With r2SCAN, we obtain for the K/β-Ga2O3(-201) interface a specific interface energy γi of -0.41 J m-2.

Calculations on tetragonal Sr-Ag-Al compound SrAg8Al4 (I4/mmm) with r2SCAN yield a bulk modulus B of 88 GPa.

Calculations on Zr on the Sn site (ZrSn) in orthorhombic zirconium tin sulfide (ZrSnS3) (Pnma) with r2SCAN+rVV10 with HSE06 band edges (remark: further charges may be stable) yield an emission FWHM at room temperature for hole capture in charge state +1 of 0.33 eV.

With r2SCAN+rVV10, we obtain for Pt2Si(112)/ZnSiAs2(101) (remark: this method failed a lab check: work of separation) a W_sep of 1.55 J m-2.

With r2SCAN, we obtain for the orthorhombic Zr-W-Mo compound ZrWMo (101) surface (Imma) (top layer half a plane of Mo, then Zr) a perpendicular relaxation of the outermost molybdenum atoms away from the slab's central plane of -0.28 Å.

Calculations on rhombohedral CeZnPO (R-3m) with r2SCAN yield a magnetization M of 0.00 μB per atom.

With r2SCAN, we obtain for cubic lithium mercury nitride (LiHgN) (F-43m) a volume of 13.5 Å³ per atom.

With r2SCAN with HSE06 band edges, we obtain for Ti5Si3 on ZnSe(110) (remark: this method failed a lab check: a barrier's change between two contacts on one III–V crystal; this method failed a lab check: a barrier's change between two nitrides or other such compounds on Si or Ge) a ΦBn of 0.55 eV and a ΦBp of 1.74 eV.

Calculations on orthorhombic lithium cobalt fluoride (Li5CoF8) (Cmmm) with r2SCAN+U yield an avg. Bader vol. (Li) of 2.9 Å^3, an avg. Bader vol. (Co) of 6.8 Å^3 and an avg. Bader vol. (F) of 13.9 Å^3.

With r2SCAN, we obtain for rhombohedral lanthanum titanium sulfide (LaTi4S8) (R-3m) a bulk modulus B of 59 GPa.

Calculations on hexagonal La-Ni-Sn compound LaNiSn (P-62m) with r2SCAN yield a Vzz at the La nucleus of 4.77 ×10²¹ V/m², a η of the EFG at La of 0.60, a magnitude of the La quadrupole coupling constant of 23.8 MHz, a maximum lanthanum nuclear quadrupole resonance (NQR) frequency of 4.90 MHz, a Vzz at the Sn nucleus of 9.03 ×10²¹ V/m² and a η of the EFG at Sn of 0.02.

Calculations on K2SiAsP (Ima2) (-1.6% uniaxial strain along [001]) with HSE06 yield a longest center-to-vertex distance in the As coordination polyhedron of 2.371 Å and an average Poisson strain of 0.338 %.

With r2SCAN, we obtain for rhombohedral lithium tantalum niobium oxide (Li4TaNb3O12) (R3) (T = 300 K) a cutoff frequency for 50% of the phonon heat transport of 78 1/cm and a cutoff frequency for 90% of the phonon heat transport of 190 1/cm.

With r2SCAN, we obtain for tetragonal Sr-Pd-Au compound SrPd4Au2 (I4/mmm) a shear modulus of elasticity of 38.0 GPa, an elastic modulus (E) of 103 GPa, a transverse contraction ratio of 0.36, a ρ of 11.7 g/cm³, a bulk modulus (K) of 124 GPa and a universal anisotropy index A^U of 0.55.

With r2SCAN, we obtain for tetragonal silver bismuth tungsten oxide (AgBiW2O8) (I-4) an electronic dielectric constant of 5.01, an ε_ion of 34.2, a refr. index of 2.24, an optical anisotropy Δn of 0.077, a reflectivity below the band gap of 0.146 and an electronic contribution to the polarizability of 22.1 Å³ per formula unit.

With r2SCAN+rVV10, we obtain for trigonal calcium indium neptunium chloride (CaInNpCl6) (P-31c) an enthalpy of formation of -2.20 eV per atom.